Computed values

Crystal & Space group & Method & Remark & Total spin moment per formula unit [μB] \\
\hline
Li1 Mn3 Pt4 Sn4 & P$\bar{4}$3m & GGA-PBEsol & another spin order may be lower & 11.06 \\
Ba2 Mn1 O9 V2 & P2$_1$ & r²SCAN & another spin order may be lower & 3.00 \\
KZrRh5As2 & P4/mmm & GGA-PBE & - & 0.00 \\
O12 P4 Sb1 & C2/c & r²SCAN & - & 0.00 \\